First-principles data

Formula & Space group & Method & Result \\
\hline
orthorhombic barium magnesium arsenide BaMg2As2 & Fddd & GGA-PBEsol & cell volume 1079 Å³; number of formula units Z 8 \\
orthorhombic SiO2 & Immm & r²SCAN & cell volume 3165 Å³; number of atoms in the cell 144 \\
monoclinic ordered PbSnTe1.25Se0.75 & Cm & r2SCAN+rVV10 & cell volume (32 atoms) 999.7 Å³ \\
rhombohedral ZnBe3S3Te & R3m & r2SCAN+rVV10 & cell volume (hexagonal axes) 419.2 Å³; number of formula units Z 3 \\
tetragonal LaAgOTe & P4/nmm & r2SCAN+rVV10 & cell volume 175.8 Å³; number of atoms in the cell 8 \\
ZnS2O7 & P21 & r²SCAN & cell volume (20 atoms) 264.4 Å³ \\
trigonal aluminum tin antimonide AlSn3Sb3 & P3m1 & r2SCAN+rVV10 & cell volume 2239 Å³; number of atoms in the cell 77; volume per atom 29.08 Å³ \\
rhombohedral Pd5SbTe4 & R-3m & r²SCAN & cell volume (hexagonal axes) 645.3 Å³; number of formula units Z 3 \\
hexagonal scandium telluride ScTe & P-6m2 & PET-OMAD-S (machine-learned potential) & cell volume 48.67 Å³; number of formula units Z 1 \\
trigonal CaB2O4 & P-3c1 & r²SCAN & cell volume (Z = 6) 842.1 Å³ \\
tetragonal intermetallic Au2AgZn & P4/mmm & SevenNet-l3i5 (machine-learned potential) & cell volume 68.59 Å³; number of atoms in the cell 4 \\
hexagonal rubidium niobium chloride RbNbCl3 & P6_3/mmc & GGA-PBE & cell volume (Z = 2) 275.0 Å³ \\